Calculations on Zr3Al3Si2C4 [P-3m1] with AM05 yield a theoretical E_gap of 0.00 eV.
With r2SCAN, we obtain for NaBiWO4(SeO4) [I-4] a Bi quadrupolar coupling magnitude of 146 MHz, a highest zero-field quadrupole resonance frequency of the Bi nuclei of 24.3 MHz, a V_zz(W) of 11.2 ×10²¹ V/m², an asymmetry parameter of the electric field gradient at W of 0.00, a V_zz(Se) of 2.21 ×10²¹ V/m² and an asymmetry parameter of the electric field gradient at Se of 0.00.
With SCAN+rVV10, we obtain for the (001) surface plane of orthorhombic MoCoGe [#62] (13.9-Å-thick slab) a N(E) within ~0.2 eV of E_F of 0.816 states/eV per atom.
With r2SCAN, we obtain for tetragonal CaHfPt₂ [#123] a formation energy from the elements of -1.10 eV per atom.
With r2SCAN+rVV10 with HSE06 band edges, we obtain for N on O's site in Ca4Bi2O [I4/mmm] (in the growth that favours it most) a formation energy with the Fermi level at midgap of -0.40 eV.
Calculations on tetragonal La₂Ir₃GaAl₄ [#115] with r2SCAN yield an electronic density of states at the Fermi level N(E_F) of 0.68 per eV per atom.
Calculations on hexagonal Gd₂Ni₂Cl [#187] with r2SCAN+rVV10 yield a V/N of 21.0 Å^3/atom.
Calculations on monoclinic BaZn₂(AsO₄)₂ [#14] with r2SCAN yield a shortest As–O bond length of 1.68 Å, a shortest Zn–O bond length of 1.92 Å and a shortest Ba–O bond length of 2.72 Å.